First-principles data

Pb2SSe [R-3m] was studied in PET-MAD-S 1.6 (machine-learned potential), where its conventional cell volume (hexagonal axes) equals 337.5 Å³ and its number of formula units Z equals 3.
Within optB86b-vdW, Zr<sub>2</sub>PbGeS<sub>6</sub>Se<sub>2</sub> [Cm, monoclinic] is found to have a cell volume of 564.4 Å³ and a number of atoms in the cell of 24.
ZnInAlO4 [Cmcm] was studied in r2SCAN meta-GGA, where its volume of the conventional unit cell (28 atoms) equals 322.3 Å³.
Li<sub>2</sub>CuGe [F-43m, cubic] was studied in DFT (PBEsol), where its cell volume V equals 203.6 Å³ and its number of formula units Z equals 4.
LaPtSnH2 [P63/mmc] was studied in r2SCAN meta-GGA, where its volume of the conventional unit cell (Z = 2) equals 160.6 Å³.
Within DFT (PBEsol), Cu3O [P-31m] is found to have a volume of the conventional unit cell of 84.48 Å³ and a number of formula units Z of 2.
In<sub>4</sub>BiP<sub>3</sub> [Amm2, orthorhombic] was studied in r²SCAN+rVV10, where its cell volume V (16 atoms) equals 452.2 Å³.
Within r2SCAN meta-GGA, InGaAsP [R3m, rhombohedral] is found to have a volume of the unit cell (hexagonal axes) of 291.0 Å³, a number of formula units Z of 3 and a volume per atom of 24.25 Å³.
Within r²SCAN+U, TlCr<sub>2</sub>F<sub>7</sub> [Imma, orthorhombic] is found to have a volume of the unit cell (Z = 4) of 584.8 Å³.
Within MACE-MPA-0 (machine-learned potential), Nb<sub>5</sub>Ga [P2/m, monoclinic] is found to have a cell volume V of 105.7 Å³ and a number of formula units Z of 1.
Within r2SCAN meta-GGA, Li<sub>2</sub>SiB<sub>2</sub>O<sub>6</sub> [Fdd2, orthorhombic] is found to have a cell volume V (88 atoms) of 755.0 Å³.
Within MACE-MPA-0 (machine-learned potential), Sn<sub>2</sub>HfTiO<sub>6</sub> [Pmm2, orthorhombic] is found to have a unit-cell volume of 142.4 Å³ and a number of formula units Z of 1.
Mo<sub>3</sub>W<sub>3</sub>CoIr [R3, rhombohedral] was studied in DFT (PBE), where its unit cell volume (hexagonal axes) equals 366.1 Å³ and its number of formula units Z equals 3.
LiNi<sub>2</sub>Cu<sub>9</sub> [P-3m1, trigonal] was studied in DFT (PBEsol), where its conventional cell volume equals 133.5 Å³, its number of formula units Z equals 1 and its volume per atom equals 11.12 Å³.
Within DFT (PBE), skutterudite CoAs<sub>3</sub> is found to have a unit cell volume of 565.1 Å³ and a number of atoms in the cell of 32.
Within r2SCAN meta-GGA, Ca3Si2As4 [P21/c] is found to have a unit cell volume (36 atoms) of 856.1 Å³.